First-principles data

DFT (r2SCAN) gives TiNiGe half-Heusler a conventional cell volume (12 atoms) of 177.4 Å³.
DFT (r2SCAN) predicts that LaVOTe2 (C2/m) has a conventional cell volume of 461.2 Å³ and a number of atoms in the cell of 20.
r²SCAN-L predicts that ZrTiPd2Si2 (No. 160) has a conventional cell volume (hexagonal axes) of 320.8 Å³ and a number of formula units Z of 3.
DFT (r2SCAN) predicts that Ca2Ga3Si (No. 8) has a conventional cell volume of 249.5 Å³ and a number of atoms in the cell of 12.